At the DFT (r2SCAN) level, a (104) slab of Zn2SrSb2 [I4/mmm] shows an E_surf of 0.37 J/m^2.

According to r2SCAN+rVV10, Ag3SnCl8 [C222] has an average QTAIM charge of Ag of 0.72 e, an average QTAIM charge of Sn of 2.12 e and an average QTAIM charge of Cl of -0.53 e.

At the DFT (r2SCAN) level, the (110) surface of FeNi2Zn [Fm-3m] shows a work function Φ of 4.86 eV.

At the SevenNet-l3i5 (machine-learned potential) level, PbSn2Si [P-6m2] (on the lattice of Sn2GeSi) (remark: without LO-TO splitting) shows a highest optical phonon frequency at Γ of 415 cm^-1.

At the hybrid DFT (HSE06) level, W(Hf)-V(O) in monoclinic HfO2 (remark: some electrons of W_Hf–v_O(-3) may be the host's own) shows a complex binding energy for W(Hf)^- + V(O)^2- → (W(Hf)–V(O))^3- (positive if bound) of 2.22 eV.

At the hybrid DFT (HSE06) level, BiO2 [C2/c] shows a calculated band gap Eg of 1.84 eV. Experimentally, BiO2 (monoclinic, C2/c) has an optical gap of 2.0 eV (powder, UV-Vis diffuse reflectance).

At the DFT (r2SCAN) level, Ta6WFe5 [Cmmm] shows a magnitude of the Ta spin magnetic moment with spin-orbit coupling of 0.29 Bohr magnetons, a magnitude of the Fe spin magnetic moment with spin-orbit coupling of 1.59 Bohr magnetons and a spin contribution to the total magnetic moment with SOC of 4.47 μB per formula unit.

According to MS0, the (001) surface of FrSnTe3 [P-1] (7.1 Å film) has a surface ionization energy of 3.60 eV.

At the DFT (r2SCAN) level, NbInS2 [P-6m2] shows an average interband dielectric loss factor ε″ over the 800–2500 nm band of 28.

According to r2SCAN+rVV10, CeKSeS [R3m] has an electron DOS effective mass of 18 mₑ, a CB effective density of states at 300 K of 2e+21 cm^-3, an energy difference from the first conduction band to the next with the same spin of 0.02 eV, an opposite-spin CB edge relative to the overall CB minimum of 0.29 eV, a hole effective mass of 37 mₑ and a m*_DOS,h of 21 mₑ.

According to r2SCAN+U, with HSE06's ε∞, TiGaF6 [P-1] has a highest Γ-point phonon frequency including LO–TO splitting of 691 cm^-1 and a zero-frequency birefringence of 0.374.

According to DFT (r2SCAN), IrNiVNb [Pmmm] has an electronic density of states N(EF) with SO coupling of 0.68 per eV per atom and a cohesive energy with SOC of 5.88 eV atom⁻¹.